Calculated properties

C4H12O14P2Zn in P-1 / r²SCAN+rVV10 / isochoric specific heat capacity (298 K): 0.917 J/(g K)
Cu2ZnHfS4 in I-42m / r2SCAN / isochoric specific heat capacity (298 K): 0.364 J/(g K)
Al3O3N in Pnma / r2SCAN / isochoric specific heat capacity (298 K): 0.770 J/(g K)
BaAg2SnF8 in P2/m / r2SCAN / isochoric specific heat capacity (298 K): 0.425 J/(g K)